We ran DFT-PBE on HfTi3Si8 (C222) and found that its cell volume V is 353.3 Å³, its number of formula units Z is 2 and its volume per atom is 14.72 Å³.
We ran SCAN+rVV10 on AgCuHgSnS4 (I-4) and found that its unit cell volume is 359.6 Å³ and its number of formula units Z is 2.
When TaCo2Al (P4/mmm) is calculated with DFT-PBEsol, the conventional cell volume is 49.86 Å³ and the number of atoms in the cell is 4.
We ran PET-OMAD-S (machine-learned potential) on TaWMo3P5 (P3m1) and found that its cell volume (10 atoms) is 143.7 Å³.
We ran DFT-PBE on ZnCdSe2 (Cm) and found that its volume of the unit cell is 425.1 Å³ and its number of formula units Z is 4.
We ran DFT-HSE06 on LaGdCo6B4 (P6/mmm) (remark: doubtful) and found that its conventional cell volume is 132.5 Å³ and its number of formula units Z is 1.
We ran DFT-r2SCAN on YCoZnGe2 (Pmma) and found that its cell volume (Z = 2) is 170.1 Å³ and its volume per atom is 17.01 Å³.
When SrCu2SiS4 (I-42m) is calculated with DFT-PBEsol, the volume of the conventional unit cell (16 atoms) is 306.7 Å³.
When NbMo3Co4Si4 (C2) is calculated with DFT-r2SCAN, the conventional cell volume (24 atoms) is 295.2 Å³ and the volume per atom is 12.30 Å³.
When CuAgIn2Sb2S8 (Imm2) is calculated with r²SCAN+D3(BJ), the conventional cell volume (28 atoms) is 612.6 Å³.
When PbSnO3 (R-3) is calculated with DFT-r2SCAN, the unit-cell volume (hexagonal axes, Z = 6) is 522.3 Å³.
We ran MACE-MPA-0 (machine-learned potential) on CdHgZn2S4 (I-42m) and found that its conventional cell volume is 371.5 Å³ and its number of formula units Z is 2.
We ran vdW-DF-cx on TiIr (Pnma) and found that its conventional cell volume (Z = 4) is 119.4 Å³.
We ran HSE06+D3 on rock-salt AgBr (Fm-3m) and found that its unit cell volume (8 atoms) is 185.7 Å³ and its volume per atom is 23.21 Å³.
We ran SevenNet-l3i5 (machine-learned potential) on rock-salt PbTe and found that its cell volume is 283.3 Å³, its number of formula units Z is 4 and its volume per atom is 35.41 Å³.
We ran DFT-r2SCAN on Mn2RuSi (F-43m) and found that its unit cell volume is 203.2 Å³ and its number of formula units Z is 4.
We ran SevenNet-l3i5 (machine-learned potential) on NbMnCoAl (F-43m) and found that its unit cell volume is 213.4 Å³ and its number of formula units Z is 4.
When Hf5Sn2B8 (P-6m2) is calculated with DFT-PBEsol, the volume of the unit cell is 184.0 Å³ and the number of formula units Z is 1.
When La2Pt2Pd2P3 (I-4m2) is calculated with DFT-HSE06, the volume of the unit cell (18 atoms) is 336.5 Å³.
We ran AM05 on Ti6SnBi2 (P-62m) and found that its volume of the conventional unit cell is 174.0 Å³, its number of formula units Z is 1 and its volume per atom is 19.33 Å³.
When Ag2MnSnS4 (I-42m) is calculated with MACE-MPA-0 (machine-learned potential), the volume of the conventional unit cell (Z = 2) is 382.5 Å³.
When NaZrS2 (R-3m) is calculated with rev-vdW-DF2, the unit cell volume (hexagonal axes, Z = 3) is 235.1 Å³.
We ran DFT-HSE06 on LaAuO3 (R-3c) and found that its unit cell volume (hexagonal axes, Z = 6) is 413.9 Å³.
We ran PBE+D3 on Ni2TiAl (Fm-3m) and found that its unit cell volume (16 atoms) is 197.4 Å³ and its volume per atom is 12.34 Å³.
When PdCl2 (R-3m) is calculated with vdW-DF-cx, the unit cell volume (hexagonal axes) is 180.8 Å³ and the number of atoms in the cell is 9.
When Mg3Si6P8 (P4332) is calculated with DFT-r2SCAN, the unit cell volume (68 atoms) is 1438 Å³.
We ran DFT-PBEsol on InMnGe (P4/nmm) and found that its unit-cell volume is 101.1 Å³, its number of atoms in the cell is 6 and its volume per atom is 16.85 Å³.
When Ag2As3 (C2/m) is calculated with DFT-r2SCAN, the volume of the unit cell (Z = 4) is 460.0 Å³ and the volume per atom is 23.00 Å³.
When SbO (Pm-3m) is calculated with AM05, the unit cell volume is 102.0 Å³ and the number of formula units Z is 3.
We ran DFT-PBEsol on Sc4Ag4AlIn3 (Imm2) (remark: doubtful: it relaxed to a cell whose proportions differ from the given one's by over 8%) and found that its cell volume V is 473.7 Å³ and its number of formula units Z is 2.
We ran DFT-r2SCAN on YV6S8 (P1) and found that its cell volume (Z = 1) is 272.7 Å³.
We ran MACE-MPA-0+D3(BJ) (machine-learned potential) on Sc2S3 (P-3m1) and found that its conventional cell volume is 104.6 Å³, its number of atoms in the cell is 5 and its volume per atom is 20.91 Å³.